tetragonal CaCrO4(100)/orthorhombic Ba2ZnAs2(010) | r2SCAN+rVV10 | interface separation energy: 0.87 J/m² | closest atomic contact across the interface: 2.73 Å | interfacial dipole: 2.36 eV
Fm-3m Al(111) on P63/mmc Tl(0001) | r2SCAN+rVV10 | interface separation energy: 1.12 J/m² | closest atomic contact across the interface: 2.91 Å | contact potential difference Φ(Al) − Φ(Tl): 0.415 eV
monoclinic ZrO2(11-1)/monoclinic YTaO4(11-1) | r2SCAN+rVV10 | interface separation energy: 2.25 J/m² | closest atomic contact across the interface: 1.91 Å | interfacial dipole: -0.182 eV
Fm-3m LiBr(100) on P-3m1 Ho2O2Se(01-11) | r2SCAN+rVV10 | interface separation energy: 0.764 J/m² | closest atomic contact across the interface: 1.89 Å | interfacial dipole: 0.0553 eV